First-principles data

1. GdAlCl6 (space group C2): r²SCAN+rVV10 single-layer total magnetization 7 μB per formula unit, layer thickness d (between outermost atomic centres) 2.76 Å, repeat distance per layer in the bulk 5.79 Å, closest interlayer contact distance 3.53 Å
2. AgCrP2Se6 (space group C2): r²SCAN+rVV10 single-layer total magnetization 3 μB per formula unit, layer thickness d (between outermost atomic centres) 3.39 Å, layer strain upon isolation from the bulk 0.0 %, repeat distance per layer in the bulk 6.73 Å, closest interlayer contact distance 3.84 Å
3. CrHfSe4 (space group C2/m): r²SCAN+rVV10 single-layer total magnetization 2.42 μB per formula unit, layer thickness d (between outermost atomic centres) 3.20 Å, repeat distance per layer in the bulk 6.21 Å, closest interlayer contact distance 3.74 Å